[HSE06] PuNTe (P4/nmm), +2% biaxial strain in the (001) plane: net spin moment = 1.1 Bohr magnetons per atom
[r2SCAN+rVV10] C6H2Cl4InN2S4 (Cmcm): net spin moment = 0.0 Bohr magnetons per atom
[r2SCAN] V2Co3Ni (Cmmm): net spin moment = 0.0 Bohr magnetons per atom
[PBEsol] TiMnCrO6 (P312), +3.6% shear strain between [0001] and [1-100] (remark: not the ground state): net spin moment = 0.6 Bohr magnetons per atom
[r2SCAN] MgTi2NiIr2Al2 (P-4m2): net spin moment = 0.0 Bohr magnetons per atom
[r2SCAN+rVV10] C28H34CoN4O12 (P-1): net spin moment = 0.0 Bohr magnetons per atom
[r2SCANh] V2SiO4 (Fd-3m): net spin moment = 0.0 Bohr magnetons per atom
[HSE06] BaSr2Tc3O9 (Imma): net spin moment = 0.0 Bohr magnetons per atom